Calculated properties

Formula, Space group, Functional, Result
CuZn5, P-62m, r²SCAN, elastic constant C11 174 GPa; elastic constant C12 66.0 GPa; elastic constant C13 73.3 GPa; elastic constant C33 214 GPa; elastic constant C44 71.4 GPa
tetragonal Tb₄Co₃Ga₁₆, #123, r²SCAN, elastic constant C11 185 GPa; elastic constant C12 66.0 GPa; elastic constant C13 47.7 GPa; elastic constant C33 190 GPa; elastic constant C44 60.3 GPa; elastic constant C66 85.3 GPa
orthorhombic Ti₆RhGa, #38, r²SCAN, elastic constant C44 42.1 GPa; elastic constant C55 30.2 GPa; elastic constant C66 59.2 GPa
cubic RhPt₇, #225, r²SCAN, elastic constant C11 330 GPa; elastic constant C12 219 GPa; elastic constant C44 97.6 GPa
tetragonal ordered Hg₀.₅Cd₀.₅Te, #122, r2SCAN+rVV10 and r2SCAN, elastic constant C11 53.2 GPa; elastic constant C12 38.0 GPa; elastic constant C13 38.1 GPa; elastic constant C33 53.5 GPa; elastic constant C44 19.5 GPa; elastic constant C66 19.5 GPa
Y2Ni2Si, Immm, r²SCAN, elastic constant C44 30.8 GPa; elastic constant C55 23.0 GPa; elastic constant C66 69.8 GPa
monoclinic BiSiF₇, #4, r²SCAN, elastic constant C46 0.4 GPa
C10H8F2O2, P-1, r2SCAN+rVV10, elastic constant C45 0.1 GPa; elastic constant C46 -3.1 GPa; elastic constant C56 2.0 GPa